As2Mg2Sr (No. 164), O on the As site (O(As)), in the growth regime where the defect forms most readily
functional: r²SCAN+rVV10 with HSE06 band edges
energy of defect formation with the Fermi level at the gap centre: 1.87 eV

Ca2Li3NbO6 (No. 12)
functional: r²SCAN shifted to the HSE06 gap
refractive index in the long-wavelength limit: 1.89
electronic part of the relative permittivity (εel): 3.58
refractive index n (λ = 589 nm): 1.93
long-wavelength refractive-index anisotropy: 0.065
refractive-index anisotropy at 589 nm: 0.069
Abbe value: 35